Computed values

At the r2SCAN level, CuNi8 in I4/mmm, tetragonal shows a bulk modulus B0 of 213 GPa.
At the r2SCAN level, Al3La4O10 in I4/mmm, tetragonal shows a bulk modulus B0 of 195 GPa.
According to EAM (force field), WMo in P4/nmm, tetragonal (2/2 superlattice) has a bulk modulus B0 of 291 GPa.
According to r²SCAN+rVV10, YCaNTe in R3m, rhombohedral has a bulk modulus B0 of 83 GPa.
According to r2SCAN, VCrC in P21/c has a bulk modulus B0 of 199 GPa.
At the r2SCAN level, Ba3P2F4 in C2221 shows a bulk modulus B0 of 49 GPa.
At the PET-OMat-S (machine-learned potential) level, SnGe4 in R3m, rhombohedral shows a bulk modulus B0 of 50 GPa.
At the r2SCAN level, TiMo3As4 in Pm shows a bulk modulus B0 of 159 GPa.